* BK3P2 (space group R-3m): r2SCAN+rVV10 net magnetic moment per formula unit 0.00 μB
* Br9Cs3Mo2 (space group R3m): r2SCAN+rVV10 magnetic moment 6.00 μB/formula unit
* Cs2F5ORbV (space group I4mm): r2SCAN+U magnetic moment 1.0 μB per formula unit
* Ge2ScW (space group P2_1/m): r2SCAN meta-GGA total spin moment 0.00 μB/formula unit
* Co7Mn3Si2 (space group Immm): r2SCAN meta-GGA net moment 19.77 μB/formula unit
* AsGaInP (space group I2_12_12_1): r2SCAN+rVV10 magnetic moment 0.00 μB/formula unit
* As2NiSrTi (space group C2): BEEF-vdW net magnetic moment 0.15 μB per formula unit
* B6Ba2H4O13 (space group P2_1): r2SCAN meta-GGA magnetic moment per formula unit 0.00 μB
* cubic perovskite RbMgF3 (space group Pm-3m): r2SCAN meta-GGA net moment 0.00 μB/formula unit
* rocksalt CTi: DFT (PBEsol) net magnetic moment 0.00 μB/formula unit
* Ag2Cr3TaS8 (space group R-3m): r2SCAN meta-GGA total magnetic moment 0.00 μB per formula unit
* Cl6Cs2Po (space group Fm-3m): r2SCAN+rVV10 magnetic moment 0.00 μB per formula unit
* Al9Co2La (space group Cmc2_1): r2SCAN meta-GGA net magnetic moment 0.00 μB per formula unit
* As2Mn3 (space group C2/m): DFT (PBE) (remark: other calculations of this phase find no net moment) net magnetic moment 5.79 μB per formula unit
* GaLaMgO4 (space group Pnma): r2SCAN meta-GGA total magnetic moment 0.00 μB/formula unit
* P2Ru2Se (space group Cmmm): r2SCAN+rVV10 net moment 0.00 μB per formula unit
* InTi3 (space group Pm-3m): r2SCAN meta-GGA net moment per formula unit 4.62 μB
* F6FrZn2 (space group P-31m): r2SCAN meta-GGA total magnetic moment 1.00 μB per formula unit
* O8Ti3V (space group P6_3mc): DFT-LDA (remark: another spin order may be lower) net magnetic moment 1.00 μB/formula unit
* GeMgYb (space group Pnma): r2SCAN meta-GGA magnetic moment per formula unit 0.00 μB
* Cs2F6Mn (space group P-3m1): vdW-DF-cx (remark: another spin order may be lower) net magnetic moment 3.00 μB per formula unit
* AsBiGa2Sr (space group P2_1/m): r2SCAN+rVV10 total spin moment per formula unit 0.00 μB
* CaIn2Te (space group I4/mmm): r2SCAN+rVV10 magnetic moment 0.00 μB per formula unit
* Fe6Pb5Sn (space group Imm2): DFT (PBEsol) (remark: another spin order may be lower) magnetic moment per formula unit 12.80 μB